DFT results

hexagonal Ca5Ni9As7 in P-6 was studied in r2SCAN meta-GGA, where its cell volume equals 350.9 Å³ and its number of atoms in the cell equals 21.
monoclinic CoC6O2N6H8 in C2/m was studied in r2SCAN+rVV10, where its cell volume equals 476.6 Å³, its number of atoms in the cell equals 46 and its volume per atom equals 10.36 Å³.